DFT results

Ca3ZnO4 [Cmmm]; rigid-ion Morse (force field); volume of the unit cell: 201.2 Å³; number of atoms in the cell: 16; volume per atom: 12.57 Å³